* La0.5Y0.5PtAl (Pnma), random alloy: r²SCAN energy of formation -1.17 eV per atom